First-principles data

r2SCAN with HSE06 band edges gives interstitial H in Mg4Sb2O9 (P-3c1) (remark: further charges may be stable) a number of unpaired electrons in the +1 charge state of 0.00 and a number of unpaired electrons in the 0 charge state of 1.
r2SCAN with HSE06 band edges predicts that Cl on O's site in KAu(IO3)4 (C2) (site 4c at 0.12 0.82 0.4) has a number of unpaired electrons in the +1 charge state of 0.00, a number of unpaired electrons in the 0 charge state of 1 and a number of unpaired electrons in the -1 charge state of 0.00.
r2SCAN with HSE06 band edges gives the point defect N_O in AgIrS2O8 (C2/m) (8j site at (0.02, 0.26, 0.29)) a number of unpaired electrons in the +1 charge state of 0.00, a number of unpaired electrons in the 0 charge state of 1 and a number of unpaired electrons in the -1 charge state of 0.00.
r2SCAN with HSE06 band edges predicts that the point defect Nb_i in Nb9O25P (I-4) (remark: further charges may be stable; By its imaginary polar vibration the perfect crystal would distort at 0 K, and these numbers are for the undistorted form) has a number of unpaired electrons in the +5 charge state of 0.00 and a number of unpaired electrons in the +4 charge state of 1.
r2SCAN with HSE06 band edges gives Si on V's site in Ba2VN3 (Cmce) (remark: further charges may be stable) a number of unpaired electrons in the 0 charge state of 1 and a number of unpaired electrons in the -1 charge state of 0.00.
r2SCAN+rVV10 with HSE06 band edges predicts that the point defect V_Pd in Pd3Rb2Se4 (Fddd) (8a position with (x, y, z) = (0.12, 0.12, 0.12)) has a number of unpaired electrons in the +1 charge state of 1, a number of unpaired electrons in the -1 charge state of 1 and a number of unpaired electrons in the -2 charge state of 0.00.
r2SCAN with HSE06 band edges predicts that the point defect H_i in dilithium peroxide (Li2O2) (C2/m) (remark: further charges may be stable) has a number of unpaired electrons in the 0 charge state of 1 and a number of unpaired electrons in the -1 charge state of 0.00.
r2SCAN with HSE06 band edges predicts that the point defect V_In in GaInCu2S4 (I-4) (remark: further charges may be stable) has a number of unpaired electrons in the -1 charge state of 2, a number of unpaired electrons in the -2 charge state of 1 and a number of unpaired electrons in the -3 charge state of 0.00.
r2SCAN+rVV10 with HSE06 band edges gives the point defect P_Se in AlSiSe3 (P-31m) a number of unpaired electrons in the +1 charge state of 0.00, a number of unpaired electrons in the 0 charge state of 1 and a number of unpaired electrons in the -1 charge state of 0.00.
r2SCAN with HSE06 band edges gives Al on Zn's site in ilmenite-type ZnTiO3 (R-3) (remark: further charges may be stable) a number of unpaired electrons in the +1 charge state of 0.00 and a number of unpaired electrons in the 0 charge state of 1.
r2SCAN with HSE06 band edges gives the point defect V_O in Pb3Li14Rb2O14 (Immm) (Wyckoff site 8m, x = 0.29, y = 0, z = 0.25) (remark: further charges may be stable) a number of unpaired electrons in the +2 charge state of 0.00, a number of unpaired electrons in the +1 charge state of 1 and a number of unpaired electrons in the 0 charge state of 0.00.
r2SCAN with HSE06 band edges gives the point defect V_Ga in luzonite-type Ga3InN4 (remark: further charges may be stable) a number of unpaired electrons in the +3 charge state of 0.00, a number of unpaired electrons in the +1 charge state of 0.00, a number of unpaired electrons in the 0 charge state of 3, a number of unpaired electrons in the -1 charge state of 2 and a number of unpaired electrons in the -2 charge state of 1.
r2SCAN with HSE06 band edges predicts that the point defect V_As in cristobalite-type boron arsenate (remark: further charges may be stable) has a number of unpaired electrons in the +3 charge state of 2, a number of unpaired electrons in the +2 charge state of 1, a number of unpaired electrons in the +1 charge state of 0.00, a number of unpaired electrons in the -1 charge state of 0.00, a number of unpaired electrons in the -3 charge state of 0.00 and a number of unpaired electrons in the -5 charge state of 0.00.
r2SCAN+rVV10 with HSE06 band edges predicts that the point defect Te_Bi in bismuth tellurium iodide (BiTeI) (P2_1/m) has a number of unpaired electrons in the +1 charge state of 0.00, a number of unpaired electrons in the 0 charge state of 1, a number of unpaired electrons in the -1 charge state of 0.00 and a number of unpaired electrons in the -3 charge state of 0.00.
r2SCAN+rVV10 with HSE06 band edges predicts that the point defect V_La in GaCuLa2Se5 (Cmc2_1) (4a position with (x, y, z) = (0, 0.13, 0.38)) has a number of unpaired electrons in the -2 charge state of 1 and a number of unpaired electrons in the -3 charge state of 0.00.
r2SCAN with HSE06 band edges predicts that the point defect V_O in Hf2ON2 (P1) (1a position with (x, y, z) = (0.52, 0.99, 0.7)) (remark: further charges may be stable) has a number of unpaired electrons in the +2 charge state of 0.00, a number of unpaired electrons in the +1 charge state of 1 and a number of unpaired electrons in the 0 charge state of 0.00.
r2SCAN with HSE06 band edges predicts that the point defect N_In in GaIn3N4 (Cm) (2a position with (x, y, z) = (0, 0, 0)) (remark: further charges may be stable) has a number of unpaired electrons in the +2 charge state of 0.00 and a number of unpaired electrons in the +1 charge state of 1.
r2SCAN+rVV10 with HSE06 band edges predicts that the point defect O_i in WO8P2 (C2/m) has a number of unpaired electrons in the +2 charge state of 2, a number of unpaired electrons in the +1 charge state of 1, a number of unpaired electrons in the 0 charge state of 0.00 and a number of unpaired electrons in the -2 charge state of 0.00.
r2SCAN+rVV10 with HSE06 band edges gives the point defect Mg_i in wurtzite magnesium telluride (P6_3mc) a number of unpaired electrons in the +2 charge state of 0.00, a number of unpaired electrons in the +1 charge state of 1 and a number of unpaired electrons in the 0 charge state of 0.00.
r2SCAN with HSE06 band edges predicts that the point defect V_Sn in kesterite SnBeCu2Se4 has a number of unpaired electrons in the +2 charge state of 0.00, a number of unpaired electrons in the +1 charge state of 1, a number of unpaired electrons in the 0 charge state of 0.00, a number of unpaired electrons in the -2 charge state of 2 and a number of unpaired electrons in the -3 charge state of 1.
r2SCAN with HSE06 band edges predicts that the point defect N_S in In5RbS8 (C2/m) (site multiplicity 4, Wyckoff letter i, coordinates 0.08, 0, 0.63) has a number of unpaired electrons in the +3 charge state of 0.00, a number of unpaired electrons in the +2 charge state of 1, a number of unpaired electrons in the +1 charge state of 0.00 and a number of unpaired electrons in the -1 charge state of 0.00.
r2SCAN with HSE06 band edges predicts that the point defect F_i in Mg2BO3F (Pnma) (remark: further charges may be stable) has a number of unpaired electrons in the 0 charge state of 1 and a number of unpaired electrons in the -1 charge state of 0.00.
r2SCAN+rVV10 with HSE06 band edges predicts that the point defect O_Br in Nb4CsBr11 (Pmma) (4j site at (0.09, 0.5, 0.22)) has a number of unpaired electrons in the +1 charge state of 0.00 and a number of unpaired electrons in the 0 charge state of 1.
r2SCAN+rVV10 with HSE06 band edges gives the point defect Cl_i in Mg2BrCl3 (R-3m) a number of unpaired electrons in the +1 charge state of 0.00, a number of unpaired electrons in the 0 charge state of 1 and a number of unpaired electrons in the -1 charge state of 0.00.
r2SCAN with HSE06 band edges gives the point defect K_Ba in GaInBa2O5 (Imma) (remark: further charges may be stable) a number of unpaired electrons in the 0 charge state of 1 and a number of unpaired electrons in the -1 charge state of 0.00.
r2SCAN with HSE06 band edges predicts that Sc on Be's site in BeCN2 (I-4m2) has a number of unpaired electrons in the +1 charge state of 0.00, a number of unpaired electrons in the 0 charge state of 1, a number of unpaired electrons in the -1 charge state of 0.00 and a number of unpaired electrons in the -3 charge state of 0.00.
r2SCAN+rVV10 with HSE06 band edges predicts that the point defect In_Cd in Cd3MgTe4 (Amm2) (2a position with (x, y, z) = (0, 0, 0.5)) (remark: further charges may be stable) has a number of unpaired electrons in the +1 charge state of 0.00 and a number of unpaired electrons in the 0 charge state of 1.
r2SCAN+rVV10 with HSE06 band edges gives I on Se's site in GeAsSe (C2/m) (remark: further charges may be stable) a number of unpaired electrons in the +1 charge state of 0.00 and a number of unpaired electrons in the 0 charge state of 1.
r2SCAN+rVV10 with HSE06 band edges predicts that F on O's site in C4H8Li2O8 (P-1) (site 2i at 0.34 0.23 0.47) has a number of unpaired electrons in the +1 charge state of 0.00, a number of unpaired electrons in the 0 charge state of 1 and a number of unpaired electrons in the -1 charge state of 0.00.
r2SCAN+rVV10 with HSE06 band edges gives the point defect Sn_Sb in chalcostibite copper antimony disulphide (Pnma) a number of unpaired electrons in the 0 charge state of 1 and a number of unpaired electrons in the -1 charge state of 0.00.
r2SCAN with HSE06 band edges predicts that interstitial N in cubic Hf3N4 (I-43d) has a number of unpaired electrons in the +1 charge state of 0.00, a number of unpaired electrons in the 0 charge state of 1 and a number of unpaired electrons in the -1 charge state of 0.00.
r2SCAN+rVV10 with HSE06 band edges predicts that the point defect Si_As in SbAsO4 (P2_1/m) (remark: further charges may be stable) has a number of unpaired electrons in the 0 charge state of 1 and a number of unpaired electrons in the -1 charge state of 0.00.